First-principles data

* AcN (P6_3mc): HSE06 calculated band-gap energy 0.8 eV
* Ag2Au8Zn3 (Cmmm): HSE06 calculated band-gap energy 0.0 eV
* C20H12N4NiS8 (P-1): HSE06 calculated band-gap energy 0.6 eV
* Na4ErY3Se8 (R-3m): HSE06 (remark: 4f levels left out) calculated band-gap energy 2.7 eV
* tetragonal NaBH4 (P4_2/nmc): HSE06 calculated band-gap energy 7.6 eV
* wurtzite-kesterite Cu2ZnSiS4: HSE06 calculated band-gap energy 3.1 eV [measured: Cu2ZnSiS4 (orthorhombic, wurtzite-derived, Pmn21): band gap 3.25 eV]
* Ta(BF4)F4 (C2/m): r2SCAN+rVV10 calculated band-gap energy 6.0 eV
* Ni2Ga2O5 (P2_1/m): r2SCAN+U calculated band-gap energy 1.7 eV
* Sn2P2Se6 (P2_1/c), on the r2SCAN+rVV10 structure: LC-ωPBE calculated band-gap energy 5.8 eV [measured: band gap 1.73 eV (single crystal)]
* Sr3N2 (R-3c): r2SCAN calculated band-gap energy 0.6 eV
* (100)-oriented HgZn4S4Se surface (Imm2), 7.8 Å film: HSE06 calculated band-gap energy 2.5 eV
* RbAgYCl6 (C2): r2SCAN+rVV10 calculated band-gap energy 0.6 eV